| Crystal | Symmetry | Functional | Result |
|---|---|---|---|
| Y₃NdS₆ | P2₁/m | r2SCAN | electron Fröhlich parameter α_e 1.57; polaron binding energy for electrons 63 meV; effective mass of the electron polaron 1.0 m_e; Fröhlich coupling constant α for holes 1.66; hole-polaron binding energy E_b 67 meV; hole effective mass including the polaron correction 1.1 m_e |
| Sn₄Se₄Br | P-3m1 | r2SCAN+rVV10 | density 5.70 g/cm³; ΔE vs. competing phases 68 meV per atom; atomization energy per atom 3.37 eV per atom; electronic density of states at the Fermi level N(E_F) 0.30 per eV per atom |